Computed values

With r²SCAN+rVV10, we obtain for tetragonal MnAl(001) on cubic NaCl(100) (remark: this method failed a lab check: work of separation) a work of separation (WoS) of 0.330 J m-2.